At the r2SCAN level, Mg2Ag5Au5 in C2/m shows a hull distance of 46 meV per atom, a cohesive energy Ec of 3.12 eV/atom, a N(EF) of 0.25 per eV per atom, a bare Sommerfeld coefficient of 7.2 mJ/(mol K²), a D_calc of 12.49 g/cm³ and an energy of formation including the spin-orbit interaction of -0.216 eV/atom.